Calculated properties

formula, space group, theory, result
rock-salt TiN, "Fm-3m, cubic", GFN1-xTB (tight binding), cell volume (Z = 4) 73.40 Å³
orthorhombic Cd1 Cu1 Ga1 S3, "C2221, orthorhombic", r2SCAN, unit cell volume 496.1 Å³; number of formula units Z 4
cubic B6 Th1, "Pm-3m, cubic", PBE, volume of the conventional unit cell (7 atoms) 69.37 Å³
W2S3Se, P3m1, PBE+D3(BJ), cell volume 215.9 Å³; number of atoms in the cell 12
tetragonal Cd1 Cu1 O4 Pb2, "P4mm, tetragonal", rev-vdW-DF2, unit cell volume 129.8 Å³; number of atoms in the cell 8; volume per atom 16.22 Å³
monoclinic Na2 Pd3, "C2/m, monoclinic", r2SCAN, volume of the unit cell 202.5 Å³; number of formula units Z 2; volume per atom 20.25 Å³
rhombohedral ordered AlP0.5As0.5, "R3m, rhombohedral", PBE+D3(BJ), unit cell volume (hexagonal axes) 261.4 Å³; number of atoms in the cell 12
orthorhombic Co1 Pt3 Si8, "Cmmm, orthorhombic", SOGGA, volume of the conventional unit cell (24 atoms) 356.2 Å³
ilmenite CdSnO3, "R-3, rhombohedral", HSE06+D3, "conventional cell volume (hexagonal axes, 30 atoms) 380.4 Å³"
orthorhombic Cl1 Nd1 O1, "Cmme, orthorhombic", PBEsol, cell volume V (Z = 4) 211.2 Å³; volume per atom 17.60 Å³
beta-Ti3Au, "Pm-3n, cubic", PBEsol, cell volume V 128.2 Å³; number of atoms in the cell 8
monoclinic Cr7 Se8, "C2/m, monoclinic", PBE, cell volume (30 atoms) 564.0 Å³; volume per atom 18.80 Å³
tetragonal Nb1 P2 Si2 Zr1, "P4mm, tetragonal", MS-PBEl, cell volume V 96.41 Å³; number of atoms in the cell 6; volume per atom 16.07 Å³
monoclinic Li2 O3 S1, "Cc, monoclinic", MACE-MPA-0 (machine-learned potential), cell volume V (24 atoms) 269.7 Å³
tetragonal Sn1 Zn8, "I4/mmm, tetragonal", PBEsol, unit-cell volume 281.5 Å³; number of formula units Z 2
tetragonal Ca1 O6 Pb1 Ti1 Zr1, "I-4, tetragonal", PBE, volume of the unit cell (20 atoms) 257.7 Å³